DFT results

crystal; space group; theory; remark; result
Na2Al2O(BO3)2; P-31c; r2SCAN+rVV10; -; magnetic moment per formula unit 0.00 μB
CaFe3ZnAl; P2/m; optB88-vdW; another spin order may be lower; magnetic moment per formula unit 5.83 μB
La2Ni2Au; Cmmm; DFT (r2SCAN); -; total magnetic moment 0.00 μB per formula unit
Na4LiOsO6; C2/m; DFT (r2SCAN); -; net moment 0.00 μB/formula unit
Mo2Mn4AlSi; R-3m; DFT (r2SCAN); the magnetic order is undecided; net magnetic moment 10.67 μB/formula unit
CrSb3S8; R-3m; hybrid DFT (HSE06); -; total magnetic moment 1.97 μB per formula unit
CuRh5Se8; F-43m; DFT (r2SCAN); -; magnetic moment 0.00 μB per formula unit
LaZrO2; P2_12_12; DFT (r2SCAN); -; total spin moment 0.0 μB/formula unit
Ce3TcI3; P21/m; r2SCAN+rVV10; -; magnetic moment 3.29 μB per formula unit
Mo2SeS3; P63/mmc; r2SCAN+rVV10; -; net moment per formula unit 0.00 μB
TiWAl4; F222; DFT (r2SCAN); another spin order may be lower; magnetic moment per formula unit 1.41 μB
BaBeSiO4; F-43m; hybrid DFT (HSE06); -; magnetic moment 0.00 μB per formula unit
NpPt3; P6_3/mmc; DFT (r2SCAN); -; net magnetic moment per formula unit 0.06 μB
Hf2ZrC2; R-3m; DFT (r2SCAN); -; net moment 0.00 μB per formula unit
CrPt6Ga; Fm-3m; DFT-PBE; -; total magnetic moment 2.58 μB per formula unit
2H-WSe2; P63/mmc; r2SCAN+rVV10; -; total spin moment per formula unit 0.00 μB
BaAg; Pnma; DFT (r2SCAN); -; net moment 0.00 μB/formula unit
Sr3SiO; C222_1; hybrid DFT (HSE06); -; total spin moment 0.00 μB per formula unit
Sr2MnInTe5; Cmc2_1; r2SCAN+rVV10; -; total spin moment 4.04 μB per formula unit
Cs2KRuC6N6; Fm-3m; SCAN+rVV10; another spin order may be lower; total magnetic moment per formula unit 1.00 μB
K2Lu5Au3O10; R3m; r2SCAN+rVV10; -; net magnetic moment 0.00 μB/formula unit
LiY3Pd2; Fd-3m; DFT (r2SCAN); -; total spin moment 0.00 μB per formula unit
TlMoF6; Immm; r2SCAN+U; the magnetic order is undecided; total spin moment 1.00 μB per formula unit
MnFe3B2; Amm2; DFT (r2SCAN); -; total magnetic moment 9.35 μB/formula unit